Simulation summary

* Na2Mg2FeH8 (Pbam), holes: HSE06+SOC (remark: The holes are so heavy that they may hop rather than move in bands, which the calculation assumes) Seebeck coefficient (1e+18 cm⁻³ doping, 300 K) 731 μV K⁻¹, Seebeck coefficient (1e+19 cm⁻³ doping, 300 K) 532 μV K⁻¹, Seebeck coefficient (1e+20 cm⁻³ doping, 300 K) 336 μV K⁻¹, Seebeck coefficient (1e+21 cm⁻³ doping, 300 K) 150 μV K⁻¹